First-principles data

FeSbTe (space group P2_1/c) by DFT (r2SCAN) → unit-cell volume 246.0 Å³, number of formula units Z 4
Tl3AsO3 (space group R3m) by DFT-PBEsol → volume of the unit cell (hexagonal axes, Z = 3) 419.5 Å³
Cd2SeS (space group F-43m) by Stillinger-Weber (force field) → volume of the conventional unit cell 1679 Å³, number of formula units Z 16
KLaS2 (potassium lanthanum sulfide) (space group R-3m) by DFT (r2SCAN) → unit cell volume (hexagonal axes, Z = 3) 350.0 Å³
Ag3VTe4 (space group P-43m) by r²SCAN+rVV10 → volume of the conventional unit cell (Z = 1) 252.6 Å³
MnTa2O6 (manganese(II) tantalate) (space group P4_2/mnm) by DFT-PBEsol → volume of the unit cell (Z = 2) 209.1 Å³, volume per atom 11.62 Å³
PdGeF6 (space group R-3m) by MS0 (remark: doubtful: it relaxed to a cell whose proportions differ from the given one's by over 8%) → cell volume (hexagonal axes) 356.6 Å³, number of atoms in the cell 24
CsNaPbF6 (space group P312) by r²SCAN+rVV10 → conventional cell volume (9 atoms) 186.9 Å³
Ti3Ta2NbW3Al3 (space group Imm2) by SevenNet-0 (machine-learned potential) → cell volume V (Z = 2) 396.0 Å³
LiCdGa3As4 (space group P-43m) by r²SCAN+rVV10 → cell volume V 198.2 Å³, number of atoms in the cell 9
K4Ti2Ta2O11 (space group Cm) by r²SCAN+U → unit cell volume (Z = 2) 549.5 Å³
BaPb3-type yttrium trialuminide by DFT-PBEsol → volume of the conventional unit cell (hexagonal axes, Z = 9) 683.3 Å³, volume per atom 18.98 Å³
chalcopyrite silver indium ditelluride by r²SCAN+D3(BJ)-ATM → volume of the conventional unit cell 537.6 Å³, number of formula units Z 4
Al2Te3 (dialuminum tritelluride) (space group Cc) by PET-OMat-S (machine-learned potential) → volume of the conventional unit cell (Z = 4) 662.6 Å³
CsSb2S4 (space group P-1) by HSE06+D3 → unit-cell volume 369.9 Å³, number of atoms in the cell 14
HfZrN2 (space group P6_3/mmc) by DFT-PBEsol → conventional cell volume 92.98 Å³, number of formula units Z 2, volume per atom 11.62 Å³
Nb2O3 (diniobium trioxide) (space group C2/c) by DFT (r2SCAN) → cell volume V 225.9 Å³, number of formula units Z 4
Cm(SO4)(OH) (space group P2_1/c) by DFT (r2SCAN) → cell volume V (32 atoms) 364.2 Å³
CoCu5 (space group P4/mmm) by DFT (r2SCAN) → cell volume V (6 atoms) 68.43 Å³
CuTe2O4Br (space group Pca2_1) by r²SCAN+rVV10 → unit cell volume (32 atoms) 552.0 Å³, volume per atom 17.25 Å³
Tl3VO4 (thallium(I) orthovanadate) (space group Imm2) by DFT (r2SCAN) → unit cell volume 313.5 Å³, number of atoms in the cell 16, volume per atom 19.59 Å³
Hf4Fe3Pt (space group P4/mmm) by DFT (LDA) → cell volume V (8 atoms) 121.0 Å³, volume per atom 15.13 Å³
NaLiMg2I6 (space group Cm) by r²SCAN+D3(BJ) → unit-cell volume 727.7 Å³, number of atoms in the cell 20, volume per atom 36.39 Å³
B2 HfOs by DFT-PBE → volume of the conventional unit cell (2 atoms) 34.74 Å³
MgCd3O4 (space group Pm-3m) by DFT-PBE → volume of the unit cell 103.3 Å³, number of formula units Z 1
γ-indium(II) selenide by PET-OMat-S+D3(BJ) (machine-learned potential) → conventional cell volume (hexagonal axes, 12 atoms) 351.5 Å³
MgScIrRh (space group F-43m) by mBEEF → unit cell volume (Z = 4) 248.5 Å³
Ge3B7As3N7 (space group P3) by DFT (r2SCAN) → cell volume V (40 atoms) 588.8 Å³
Mg2Cd4S3Se3 (space group P3m1) by DFT (r2SCAN) → volume of the unit cell (12 atoms) 314.5 Å³
ScTeI (space group Pmmn) by rVV10 → unit cell volume 204.1 Å³, number of formula units Z 2
TaNi2Si2 (space group I4/mmm) by PET-OMat-S (machine-learned potential) → unit cell volume (10 atoms) 128.8 Å³, volume per atom 12.88 Å³
Ra4Au (space group Pm-3m) by DFT (r2SCAN) → volume of the conventional unit cell (5 atoms) 309.5 Å³